Y3MgN (space group Pm-3m) by r²SCAN -> surface energy of the lowest termination of the easiest face 0.86 J/m², work function of the lowest termination of the easiest face 2.87 eV